Computed values

## EuPd2(SO4)4 (space group C2/m)
r2SCAN meta-GGA results
total spin moment: 5.00 μB per formula unit

## Cr2SSe (space group P3m1)
WC results
remark: another spin order may be lower
magnetic moment per formula unit: 8.00 μB

## CuMn2F6 (space group P42/mnm)
r²SCAN+U results
remark: the magnetic order is undecided
magnetic moment: 9.0 μB per formula unit

## L12 MnPd3
GGA-PBE results
remark: other calculations of this phase find no net moment
total spin moment: 4.53 μB/formula unit

## Bi19LiMg19Na18RhSr2 (space group P1)
r²SCAN+rVV10 results
remark: the magnetic order is undecided
magnetic moment per formula unit: 0.97 μB

## C2InLiO6 (space group R-3)
HSE06 hybrid DFT results
magnetic moment: 0.00 μB/formula unit

## KLu(CO3)2 (space group C2/c)
r²SCAN+rVV10 results
net moment: 0.00 μB/formula unit

## KO6Ru3 (space group P-1)
r2SCAN meta-GGA results
net magnetic moment: 0.00 μB/formula unit

## ZnNi4O5 (space group I4/m)
r²SCAN+U results
total magnetic moment: 0.00 μB per formula unit

## Al10O19Si2 (space group Pm)
r2SCAN meta-GGA results
net magnetic moment: 0.00 μB/formula unit

## B13Re2Ru5 (space group P3m1)
r2SCAN meta-GGA results
magnetic moment: 0.00 μB/formula unit

## Al2Co3Ge (space group P4/mmm)
r²SCAN+SOC results
remark: another spin order may be lower
magnetic moment: 1.62 μB per formula unit

## Mg2Rh3Zr (space group P-3m1)
r2SCAN meta-GGA results
net magnetic moment: 0.00 μB/formula unit

## HfLuO6Ta (space group P21/c)
HSE06 hybrid DFT results
magnetic moment: 0.00 μB per formula unit

## NNd3Pb (space group Pm-3m)
GGA-PBEsol results
remark: other calculations of this phase find no net moment
magnetic moment per formula unit: 10.93 μB

## Mg3N4W (space group Pm)
r²SCAN+rVV10 results
net magnetic moment: 0.00 μB/formula unit